Computed values

ScAu contact on GaN(10-10) by r²SCAN -> interface energy per unit area -0.89 J/m2
Ru₂B₃ contact on GaN(000-1) by r²SCAN -> interface energy per unit area 1.75 J/m2
HfSi contact on Si(111), with Zn segregated at the interface by r²SCAN -> interface energy per unit area 1.04 J/m2
Zr₅Pb₃ contact on ZnO(000-1) by r²SCAN -> interface energy per unit area -3.42 J/m2
K on AlSb(110) by r²SCAN -> interface energy per unit area -0.57 J/m2
IrSi contact on α-Ga₂O₃(11-20) by r²SCAN -> interface energy per unit area -0.25 J/m2
LaZn₄ contact on AlN(0001) by r²SCAN -> interface energy per unit area 1.57 J/m2
TiN contact on 6H-SiC(000-1) by r²SCAN -> interface energy per unit area 1.04 J/m2
NbSi₂ contact on AlGaAs₂(110) by r²SCAN -> interface energy per unit area 1.39 J/m2
ScNi₂ contact on GaN(000-1) by r²SCAN -> interface energy per unit area 0.42 J/m2
HfC contact on F-terminated diamond(110) by r²SCAN -> interface energy per unit area -2.90 J/m2
WSi₂ contact on Si(110), with B segregated at the interface by r²SCAN -> interface energy per unit area 1.59 J/m2
Mo contact on InGaAs₂(001) by r²SCAN -> interface energy per unit area 1.26 J/m2
LaPd3 on diamond(111) by r²SCAN -> interface energy per unit area 3.60 J/m2
NiAs contact on 3C-SiC(110) by r²SCAN -> interface energy per unit area 2.02 J/m2
Ba contact on CdSe(0001) by r²SCAN -> interface energy per unit area -3.88 J/m2